| Formula | Symmetry | Case | Method | Remark | Result |
|---|---|---|---|---|---|
| BiGa2Mg5 | I4/mmm, No. 139 | - | r²SCAN+rVV10 | - | calculated VBM–CBM gap 0.00 eV |
| CoPt3 | Pm-3m, No. 221 | - | PBEsol+DMFT | - | largest local d moment surviving at long times in the paramagnet 1.759 μB; largest instantaneous d-electron local moment 1.986 μB |
| C13H10Cl2N2O | P-1, No. 2 | - | r²SCAN+rVV10 | - | electron density-of-states effective mass 11 m_0; effective conduction band density of states (300 K) 9.1e+20 per cm³; energy offset of the second conduction band from the first 0.27 eV; effective mass of a hole (m*h) 9.5 m_0; hole DOS effective mass 11 m_0; effective density of states in the valence band at 300 K 8.6e+20 per cm³ |
| Pb2Pu | I41/amd, No. 141 | neutral interstitial Pu (Pu_i), Pb-rich case, periodic cell with 24 atoms | PBEsol | doubtful: the cell, or its vacuum, may be too small for this result | E_f 2.55 eV |
| Sr2ZnInO5 | Cmc21 | - | r2SCAN | - | minimum Zn–O interatomic distance 1.93 angstrom; minimum In–O interatomic distance 2.16 angstrom; minimum Sr–O interatomic distance 2.45 angstrom |
| CoScSi2Ta | C2/m, No. 12 | +2% isotropic strain within the (010) plane | r2SCAN | - | unit-cell parameter a 9.691 angstrom; b 3.804 angstrom; c-axis lattice parameter 9.287 angstrom; density 7.549 g/cm^3; mean distance to the closest neighbouring atom 2.414 angstrom; distance from scandium to the closest atom in its first coordination shell 2.642 angstrom |
| Pm-3m PrMg(100)/Pnma NiSi(001) | - | - | r²SCAN+rVV10 | - | ideal work of separation (W_sep) 3.22 J m-2; shortest nearest-neighbor distance across the interface 2.84 angstrom; contact potential difference -2.07 eV |
| Ag7Au2 | P-31m, No. 162 | - | Eliashberg theory (on r²SCAN's linear response, with PBEsol's spin-orbit correction) | - | r2SCAN electronic specific heat coefficient γ, including any spin-orbit correction 6.44 mJ/(mol K²); r2SCAN superconducting critical temperature from the anisotropic Eliashberg equations with any spin–orbit coupling (SOC) correction applied 0.0 K; λep (r2SCAN, with any SOC correction) 0.17; superconducting critical temperature Tc (isotropic Migdal–Eliashberg, r2SCAN, with any spin–orbit coupling correction) 0.0 K; λ × mean-squared phonon energy 25.5 meV²; logarithmic average phonon frequency ω_log in r2SCAN, including any spin-orbit correction 10.6 meV |
| PdSb3 | Im-3, No. 204 | - | r²SCAN+rVV10 | metallic, and in good metals electrons carry most of the heat | B/G ratio 2.65; speed of sound (longitudinal) 4.03 km/s; S-wave velocity VS 2.02 km/s; average sound speed v_avg 2.27 km/s; θD 226 K; minimum lattice thermal conductivity κ_min 0.51 W m⁻¹ K⁻¹ |
| Ca2BiZnO5 | Cmc21 | - | r2SCAN | without LO-TO splitting | maximum zone-center phonon frequency (no LO-TO splitting) 562 cm⁻¹ |
| LaMnO6SbSr | Pc, No. 7 | - | r²SCAN+U | - | effective electron mass in the b direction 0.48 m_0; effective mass of electrons at an angle of 15° to the normal of the ab plane 0.57 m_0; effective mass of electrons at an angle of 15° to the crystallographic a axis 0.59 m_0 |
| SSe5Ti2V | P3m1, No. 156 | sheared by +4.5% between the [11-20] and [1-100] axes | r²SCAN+D3(BJ) | - | density of states within about 0.2 eV of the Fermi energy 0.285 states/eV per atom; near-EF spin polarization 33.28 %; highest spin moment of any atom 1.381 μB |
| FeMg2O3 | Cm, No. 8 | - | HSE06 | - | calculated VBM–CBM gap 3.38 eV |
| O6Rh2W | P42/mnm, No. 136 | - | r²SCAN + spin-orbit coupling | The undoped crystal's own electrons and holes change the coefficient by 10 μV/K or more up to 10²⁰ per cm³ at 300 K, up to 10²¹ at 600 K and up to 10²¹ at 900 K, and the second set's often at heavier doping and lower temperature too. Those values, of which some even have their sign reversed, hang on the gap, and on giving electrons and holes the same relaxation time. r2SCAN usually makes a gap too narrow. HSE06 gives these bands a gap of 1.21 eV | conductivity-to-relaxation-time ratio (undoped, a direction, 300 K) 1.4 ×10¹⁸ per Ω m s; conductivity-to-relaxation-time ratio (undoped, a direction, 600 K) 4.7 ×10¹⁸ per Ω m s; conductivity-to-relaxation-time ratio (undoped, a direction, 900 K) 9.5 ×10¹⁸ per Ω m s; undoped electrical conductivity over relaxation time along the c axis at 300 K 1.4 ×10¹⁸ per Ω m s; undoped electrical conductivity over relaxation time along the c axis at 600 K 5.0 ×10¹⁸ per Ω m s; undoped electrical conductivity over relaxation time along the c axis at 900 K 9.1 ×10¹⁸ per Ω m s |
| MgO4Ru | P2/c, No. 13 | - | r2SCAN | - | electron density-of-states effective mass 3.0 m_0; effective conduction band density of states (300 K) 1.3e+20 per cm³; energy separation to the next conduction band of the same spin 0.10 eV; effective mass of a hole (m*h) 7.1 m_0; hole DOS effective mass 7.6 m_0; effective density of states in the valence band at 300 K 5.2e+20 per cm³ |
| Ag22In7Se71 glass | - | - | r²SCAN+rVV10 | a learned potential made the glass | cv (harmonic, 100 K) 0.219 J/(g K); cv (harmonic, 150 K) 0.249 J/(g K); cv (harmonic, 200 K) 0.263 J/(g K); cv (harmonic, 250 K) 0.270 J/(g K); cv (harmonic, 300 K) 0.274 J/(g K); cv (harmonic, 400 K) 0.278 J/(g K) |
| La4Pt3Sn | Pmm2 | - | r2SCAN | - | CIELAB lightness L* 73; colour parameter a* 1; b* coordinate in CIELAB colour space 0.00; C* value in CIELAB color space 1 |
| Co7GaNi8 | Cmmm, No. 65 | - | r2SCAN | - | density 9.17 g/cm^3; ΔE vs. competing phases 64 meV per atom; E_coh 4.59 eV/atom; DOS(EF) 1.01 per eV per atom |
| FeIn3Y8 | P63mc, No. 186 | - | r2SCAN | - | indium 5p occupation number per atom 2.6; normalized first moment of the occupied In 5p projected density of states about EF -1.63 eV |
| Sr2In3Bi2 | C2/m | - | r²SCAN+rVV10 | - | ε2 at 0.5 eV excluding the intraband (Drude) term 45; ε2 at 0.75 eV excluding the intraband (Drude) term 36; ε2 at 1 eV excluding the intraband (Drude) term 37; ε2 at 1.25 eV excluding the intraband (Drude) term 29; ε2 at 1.5 eV excluding the intraband (Drude) term 24; ε2 at 2 eV excluding the intraband (Drude) term 19 |
| Ag4Au5Pd | P-1, No. 2 | - | r2SCAN | - | Fermi-level DOS including spin-orbit effects 0.28 per eV per atom |
| MgZr4O9 | C2/m | - | r2SCAN | - | net magnetization 0.00 μB/atom |
| Ag2CrF6 | P-1 | - | r²SCAN+U | - | Ag atomic magnetic moment μ(Ag) -0.09 μB; Cr atomic magnetic moment μ(Cr) 1.84 μB |
| BaCoSn | P4/nmm, No. 129 | - | r²SCAN+rVV10 | - | Fermi-level DOS including spin-orbit effects 0.66 per eV per atom |
| Zn4SeS3 | R3m | - | GW (G0W0@HSE06) | - | calculated VBM–CBM gap 3.37 eV |
| Ge2NSc2Y2 | I4/mmm, No. 139 | - | PET-OMat-S (machine-learned potential) | - | bulk modulus K 88 GPa |
| Co13Cu3 | Amm2 | - | r2SCAN | - | mean atomic volume 10.8 A^3/atom |
| Cu2GeHgS3Te | Cm, No. 8 | (010) facet, film thickness 11.9 Å | HSE06 | - | surface ionisation energy 6.10 eV |
| S3SeVW | P3m1, No. 156 | at a pressure of 6 GPa | r²SCAN+D3(BJ)-ATM | - | net magnetization 0.15 μB/atom |
| 6H-SiC(0001) contacted by Lu3Si5 | - | - | r2SCAN | - | specific interfacial energy 1.31 J m-2 |
| BaBe5P4 | P-1, No. 2 | - | r2SCAN | - | E_f -0.56 eV/atom |
| Ba(BrO3)2·H2O | C2/c, No. 15 | - | r2SCAN | - | average volume of barium atoms by Bader partitioning 23.6 Å3; average volume of hydrogen atoms by Bader partitioning 1.9 Å3; average volume of bromine atoms by Bader partitioning 15.0 Å3; average volume of oxygen atoms by Bader partitioning 16.2 Å3 |